Simulation summary

Crystal & Space group & Theory & Remark & Result \\
\hline
Al$_2$PdIr & P4/mmm, tetragonal & r²SCAN & - & cell volume (Z = 1) 55.24 Å³ \\
GaIn$_2$As$_3$ & Imm2, orthorhombic & GGA-PBEsol & - & volume of the conventional unit cell (Z = 2) 315.6 Å³; volume per atom 26.30 Å³ \\
hcp Lu & - & PET-OMAD-S (machine-learned potential) & - & conventional cell volume (2 atoms) 54.07 Å³ \\
orthorhombic SnPd & - & r²SCAN & - & unit-cell volume 156.2 Å³; number of formula units Z 4 \\
O3-ScNaO$_2$ & - & r²SCAN & - & unit-cell volume (hexagonal axes) 140.1 Å³; number of formula units Z 3 \\
AuPo2Cl & Cmcm & r²SCAN+rVV10 & - & volume of the conventional unit cell (Z = 4) 457.9 Å³ \\
AgIn & P4/nmm & MACE-MPA-0 (machine-learned potential) & doubtful: it relaxed to a cell whose proportions differ from the given one's by over 8% & cell volume V 86.96 Å³; number of atoms in the cell 4 \\
NbKO$_3$ & C2/m, monoclinic & GGA-PBEsol & - & cell volume 312.5 Å³; number of atoms in the cell 20; volume per atom 15.62 Å³ \\
CdNa$_2$O$_2$ & C2, monoclinic & r²SCAN & - & unit cell volume (Z = 4) 284.4 Å³ \\
SnSi3 & Imm2 & GGA-PBEsol & - & cell volume V (16 atoms) 370.4 Å³ \\
Pd$_3$Mn$_2$Mg & P2/m, monoclinic & r²SCAN & - & unit cell volume (78 atoms) 1174 Å³ \\
Cs$_3$SbS$_3$ & R3m, rhombohedral & PET-MAD-S 1.6+D3(BJ) (machine-learned potential) & - & unit-cell volume (hexagonal axes) 761.3 Å³; number of formula units Z 3 \\
CrAgTe$_2$ & R$\bar{3}$m, rhombohedral & PET-OMat-S (machine-learned potential) & - & unit cell volume (hexagonal axes) 347.7 Å³; number of atoms in the cell 12 \\
Ga$_4$InBP$_6$ & Cm, monoclinic & HSE06 & - & cell volume V 470.7 Å³; number of formula units Z 2; volume per atom 19.61 Å³ \\
LuRuB4 & Pbam & GGA-PBE & - & cell volume (24 atoms) 236.7 Å³ \\
TlZnScC$_2$ & P$\bar{4}$m2, tetragonal & GGA-PBE & - & volume of the unit cell 86.92 Å³; number of atoms in the cell 5 \\
PbCo$_2$Mn$_4$Si & P$\bar{4}$m2, tetragonal & GGA-PBEsol & doubtful & unit cell volume 98.34 Å³; number of formula units Z 1 \\
CdMg$_4$S$_5$ & I$\bar{4}$m2, tetragonal & r²SCAN & - & unit-cell volume 464.0 Å³; number of formula units Z 2; volume per atom 23.20 Å³ \\
moncheite (PtTe$_2$) & - & r²SCAN+rVV10 & - & unit cell volume (3 atoms) 75.21 Å³ \\
Hf6Pt2O & I4/mmm & r²SCAN & - & unit cell volume (18 atoms) 324.4 Å³ \\
GaBa$_3$O$_5$ & I4/mcm, tetragonal & r²SCAN & - & volume of the conventional unit cell (Z = 4) 619.2 Å³ \\
RhNb & P4/mmm, tetragonal & PET-OMat-S (machine-learned potential) & - & volume of the unit cell (2 atoms) 32.02 Å³; volume per atom 16.01 Å³ \\
L12 Ni3Ge & Pm-3m & SCAN & - & unit cell volume 43.58 Å³; number of atoms in the cell 4; volume per atom 10.90 Å³ \\
Zn$_2$Ru$_3$NiTa$_2$ & Pn$\bar{3}$m, cubic & r²SCAN & - & unit cell volume (Z = 2) 226.4 Å³ \\